First-principles data

Crystal & Symmetry & Theory & Result \\
\hline
TaTiCN & P4/mmm & TPSS & volume of the conventional unit cell 41.72 Å³; number of formula units Z 1; volume per atom 10.43 Å³ \\
orthorhombic NbMoPtAl5 & Pmm2, orthorhombic & GGA-PBEsol & unit cell volume (8 atoms) 121.3 Å³; volume per atom 15.17 Å³ \\
orthorhombic PdNi5Sn2 & Pmm2, orthorhombic & GGA-PBE & conventional cell volume 109.1 Å³; number of formula units Z 1 \\
orthorhombic Cs2Pd3Se4 & Fmmm, orthorhombic & HSE & unit cell volume 1088 Å³; number of atoms in the cell 36 \\